Simulation summary

| Formula | Symmetry | Functional | Result |
|---|---|---|---|
| monoclinic Ge4NiPt3 | Pm, #6 | PET-OMat-S (machine-learned potential) | cell volume (Z = 1) 128.8 Å³; volume per atom 16.09 Å³ |
| hexagonal titanium disulphide (TiS2) | P6_3/mmc, #194 | rev-vdW-DF2 | unit cell volume (Z = 2) 114.1 Å³ |
| PdTeO4 | C2/c | r²SCAN | unit cell volume 392.5 Å³; number of formula units Z 4 |
| zinc-blende GeSi | F-43m, #216 | r²SCANh | volume of the unit cell 169.5 Å³; number of formula units Z 4 |